Crystal  Space group  Theory  Result
orthorhombic Ti2Ru3Al  Cmmm, orthorhombic  PBEsol  volume of the unit cell 165.6 Å³; number of formula units Z 2; volume per atom 13.80 Å³
orthorhombic Pb2SnS3  Pmmn, orthorhombic  LDA  unit cell volume (12 atoms) 290.2 Å³
monoclinic Al2S3  C2/m, monoclinic  vdW-DF  volume of the conventional unit cell 478.8 Å³; number of formula units Z 4
tetragonal GaAsO4  I-4, tetragonal  PET-OMAD-S (machine-learned potential)  unit cell volume 196.5 Å³; number of formula units Z 2
monoclinic Ta3Nb3S4O4  Pm, monoclinic  PBE  unit-cell volume 236.3 Å³; number of formula units Z 1
cubic V2RuSi  F-43m, cubic  r2SCAN  volume of the unit cell 208.3 Å³; number of atoms in the cell 16; volume per atom 13.02 Å³
cubic BaTiO3  Pm-3m  PBE+SOC  unit-cell volume (5 atoms) 65.07 Å³; volume per atom 13.01 Å³
NaBa2GaSe4  Pnma  r2SCAN  conventional cell volume 969.3 Å³; number of atoms in the cell 32; volume per atom 30.29 Å³